According to HSE06, N substituting for Si at the NiSi2(001)/Si(001) interface (areal density 1.69 × 10¹⁴ cm⁻²) (remark: another sort of site lies lower; a nearly equal site gives another shift; this method puts another site lower; an idealized interface; the same calculation in r2SCAN failed its lab check) has an electron Schottky barrier height of 0.38 eV and a p-type Schottky barrier height of 0.77 eV. According to r2SCAN, O as an interstitial at the interface of TiSi(111) on Si(001) (1.12×10¹⁴ per cm²) (remark: another sort of site lies lower; an idealized interface; this method failed its lab check) has an electron Schottky barrier height of 0.39 eV and a p-type Schottky barrier height of 0.39 eV. According to r²SCAN+rVV10 with HSE06 band edges, CuInO2(01-12) with a NiB(111) overlayer (remark: this method failed a lab check: a barrier's change between two metals on one substrate) has a φ_Bn of 0.75 eV and a φ_Bp of 0.94 eV. According to r²SCAN+rVV10 with HSE06 band edges, P63/mmc Zr(0001) on P42/nmc HfO2(101), fit 3 (remark: this method failed a lab check: a barrier's change between two metals on one substrate) has a φ_Bn of 1.35 eV and a φ_Bp of 4.95 eV. According to r²SCAN+rVV10 with HSE06 band edges, SnO(001) with a TiSi2(111) [Fddd] overlayer (remark: this method failed a lab check: a barrier's change between two metals on one substrate) has a φ_Bn of -0.163 eV and a φ_Bp of 0.406 eV. According to r²SCAN+rVV10 with HSE06 band edges, Pm-3m ThTe(100) on R-3m KNdS2(10-14) (remark: this method failed a lab check: a barrier's change between two metals on one substrate; 4f levels left out) has a φ_Bn of 0.23 eV and a φ_Bp of 2.84 eV. According to HSE06, P_(Ge,Si) at the C49-TiSi2(010)/Si0.5Ge0.5(001) interface (areal density 1.62 × 10¹⁴ cm⁻²) (remark: an idealized interface; the same calculation in r2SCAN failed its lab check) has an electron Schottky barrier height of 0.62 eV and a p-type Schottky barrier height of 0.31 eV. According to r²SCAN+rVV10 with HSE06 band edges, I4/mcm Ta2Ni(101) on P21/c La2SiO5(10-1) (remark: this method failed a lab check: a barrier's change between two metals on one substrate) has a φ_Bn of 1.92 eV and a φ_Bp of 4.32 eV. According to r²SCAN with HSE06 band edges, a CaSi contact on Si(111) has a φ_Bn of 0.678 eV and a φ_Bp of 0.441 eV. According to r²SCAN+rVV10 with HSE06 band edges, MgB9N(0001) with a NbIr3(111) overlayer (remark: this method failed a lab check: a barrier's change between two metals on one substrate) has a φ_Bn of 1.32 eV and a φ_Bp of 1.03 eV. According to r²SCAN+rVV10 with HSE06 band edges, cubic HfO2(110) with a Ta2Se3(10-1) overlayer (remark: this method failed a lab check: a barrier's change between two metals on one substrate) has a φ_Bn of 1.40 eV and a φ_Bp of 4.03 eV. According to r²SCAN with HSE06 band edges, a Pt2Si contact on 6H-SiC(000-1) (remark: this method failed its lab check) has a φ_Bn of 1.11 eV and a φ_Bp of 1.80 eV. As measured, Pt2Si on SiC (α) has a Schottky barrier for electrons of 1.26 eV (n-type, polycrystalline silicide contact). According to r²SCAN with HSE06 band edges, Ca5Si3 on SiGe(110) has a φ_Bn of 0.743 eV and a φ_Bp of 0.291 eV. According to r²SCAN with hybrid band edges, a film of a-Ba0.7Ta0.3O1.45 on 4H-SiC (remark: a learned potential made the glass; this method failed a lab check: barrier for electrons) has a conduction band discontinuity (Ba0.7Ta0.3O1.45 relative to 4H-SiC) of -0.043 eV. According to r²SCAN+rVV10 with HSE06 band edges, monolayer ZrSe3 on a CuZn(110) electrode (remark: the sheet didn't stay whole; this method failed a lab check: a barrier's change between two contacts, against spectra) has a φ_Bn of 0.279 eV and a φ_Bp of 0.945 eV. According to r²SCAN+rVV10 with HSE06 band edges, InSb(100) with a cubic TaN(100) overlayer (remark: this method failed a lab check: a barrier's change between two metals on one substrate) has a φ_Bn of -0.0773 eV and a φ_Bp of 0.166 eV.